Simulation summary

Formula & Space group & Theory & Remark & ω_max(Γ) [cm⁻¹] \\
\hline
orthorhombic Pt2PdSrO6 & Cmmm, #65 & PBEsol & without LO-TO splitting & 659 \\
TlAlNP & Pmc21 & PBEsol & without LO-TO splitting & 741 \\
stibnite Sb2S3 & Pnma & optB88-vdW & without LO-TO splitting & 319 \\
cubic SnAg3KSe4 & P-43m, #215 & GAM & without LO-TO splitting & 216 \\